DFT results

r²SCAN predicts that Ti4C3S (P63/mmc) has a σ_abs/V for a small spherical nanoparticle in water at λ = 400–700 nm of 13 μm²/μm³ and a σ_abs/V for a small spherical nanoparticle in water at λ = 700–1350 nm of 5.8 μm²/μm³.

r²SCAN predicts that YbPd5Al2 (I4/mmm) (remark: doubtful) has a density of states within about 0.2 eV of the Fermi energy of 0.329 states/eV per atom.

r²SCAN+rVV10 gives Gd(OH)2Cl (Pnma) an average spin moment ms per Gd site including the moments it induces of 7 μ_B.

r²SCAN with HSE06 band edges predicts that Sn on Bi's site in Bi2S6O21 (P-1) (site 2i at 0.33 0.41 0.72) has an E_ZPL (electron capture, initial charge 0) of 3.64 eV, a Franck–Condon shift for electron capture at charge 0 of 1.49 eV, a mean phonon energy ħω for electron capture at q = 0 of 71 meV, a Huang–Rhys factor (lower bound) for electron capture in the 0 charge state of 21.0, a classical activation energy for non-radiative electron capture by a centre of charge 0 of 0.77 eV and a free-to-bound emission peak (radiative electron capture, initial q = 0) of 2.15 eV.